r²SCAN gives a (510)-oriented Ni3Pd7 surface in C2/m, monoclinic (outermost layer Ni3Pd7, subsurface Ni3Pd7) a direction-averaged surface stress (tensile positive) of 2.1 N/m.